{"compound": "ZnCdMnNbO6", "space_group": "P1", "system": "spins ferromagnetic", "method": "PBEsol", "atomic volume [A^3/atom]": 11}